DFT results

| compound | symmetry | functional | remark | result |
|---|---|---|---|---|
| hexagonal magnesium hydroxide chloride | P6_3mc, hexagonal | rev-vdW-DF2 | - | conventional cell volume 102.6 Å³; number of formula units Z 2 |
| orthorhombic TiTaO4 | P2_12_12, orthorhombic | SevenNet-0 (machine-learned potential) | - | volume of the unit cell (12 atoms) 136.4 Å³ |
| trigonal PbAs2O6 | P-31m, trigonal | DFT (PBE) | - | cell volume V 119.4 Å³; number of atoms in the cell 9; volume per atom 13.26 Å³ |
| trigonal neodymium oxysulfide | P-3m1, trigonal | DFT (PBEsol) | - | cell volume 87.64 Å³; number of atoms in the cell 5 |
| MoRu2Al | Fm-3m | DFT (PBE) | - | volume of the unit cell 228.6 Å³; number of atoms in the cell 16 |
| tetragonal La3HgO2 | P4mm, tetragonal | r2SCAN meta-GGA | - | cell volume 163.9 Å³; number of atoms in the cell 6; volume per atom 27.31 Å³ |
| RuCuGa6 | P-6m2 | PET-OMat-S (machine-learned potential) | - | volume of the conventional unit cell 131.1 Å³; number of atoms in the cell 8 |
| rhombohedral Ga7AsSb6 | R3m, rhombohedral | DFT (PBE) | - | unit cell volume (hexagonal axes, Z = 3) 1222 Å³ |
| tetragonal AcCuS2 | P4/nmm, tetragonal | r2SCAN meta-GGA | - | conventional cell volume 173.4 Å³; number of formula units Z 2; volume per atom 21.67 Å³ |
| tetragonal Ba2BiVN4 | P4mm, tetragonal | r2SCAN meta-GGA | - | cell volume (8 atoms) 144.3 Å³ |
| tetragonal Sc2PdCu2 | P4/mbm, tetragonal | r2SCAN meta-GGA | - | cell volume V (10 atoms) 165.4 Å³; volume per atom 16.54 Å³ |
| monoclinic BeMn4Se2Te3 | Cm, monoclinic | r2SCAN meta-GGA | not the ground state | unit cell volume (20 atoms) 550.9 Å³ |
| hexagonal SrIr3Ge2 | P6/mmm, hexagonal | r2SCAN meta-GGA | - | volume of the unit cell (6 atoms) 106.4 Å³ |
| tetragonal CaPdCuGe2 | I-4m2, tetragonal | DFT-LDA | - | volume of the unit cell 173.2 Å³; number of atoms in the cell 10 |
| monoclinic CaLu2HfO6 | P2_1, monoclinic | r2SCAN meta-GGA | - | unit cell volume (20 atoms) 257.4 Å³ |
| tetragonal In2BiTe | P4/mmm, tetragonal | r2SCAN+rVV10 | - | unit-cell volume (4 atoms) 119.2 Å³ |
| monoclinic MgCd2Te3 | Cc, monoclinic | r2SCAN meta-GGA | - | unit cell volume 833.2 Å³; number of formula units Z 4 |
| niobium tin carbide MAX phase | - | B3LYP | - | conventional cell volume (Z = 2) 130.0 Å³ |
| TiFeCoSi | I-4m2 | DFT (PBEsol) | - | cell volume V (8 atoms) 90.42 Å³; volume per atom 11.30 Å³ |
| NiAs-type PtSn | P63/mmc | PBE+D3 | - | volume of the conventional unit cell 80.80 Å³; number of atoms in the cell 4 |
| L11 CoPt | - | MEAM (force field) | - | cell volume (hexagonal axes, Z = 3) 81.73 Å³; volume per atom 13.62 Å³ |
| cubic Sr2ScCuO6 | Fm-3m, cubic | r2SCAN meta-GGA | - | unit cell volume 482.7 Å³; number of atoms in the cell 40 |
| orthorhombic PbVH8 | Amm2, orthorhombic | DFT (PBEsol) | not the ground state | unit cell volume 166.8 Å³; number of formula units Z 2 |
| TlAg2SrF8 | P2/m | r2SCAN meta-GGA | - | unit-cell volume 173.4 Å³; number of atoms in the cell 12 |
| Hf5In | P4/mmm | DFT (PBEsol) | - | cell volume (Z = 1) 128.3 Å³; volume per atom 21.39 Å³ |
| B2 AlRh | - | DFT (PBE) | - | unit cell volume 27.07 Å³; number of formula units Z 1 |
| monoclinic sodium cyanate | Cm, monoclinic | r2SCAN meta-GGA | - | unit-cell volume (Z = 2) 109.9 Å³ |
| tetragonal MgAl2Te4 | P4/nbm, tetragonal | MACE-MPA-0 (machine-learned potential) | - | unit-cell volume (Z = 2) 421.5 Å³ |
| orthorhombic BaSrIr2Ge6 | Amm2, orthorhombic | HSE06 hybrid DFT | - | cell volume V 412.4 Å³; number of atoms in the cell 20 |
| monoclinic Sc5AsTe5 | C2/m, monoclinic | r2SCAN meta-GGA | - | unit cell volume (22 atoms) 581.2 Å³ |
| hexagonal La2CoNiI | P-6m2, hexagonal | r2SCAN meta-GGA | - | conventional cell volume (5 atoms) 130.2 Å³ |
| tetragonal La5Si3 | I4/mcm, tetragonal | rVV10 | - | volume of the unit cell 911.0 Å³; number of formula units Z 4 |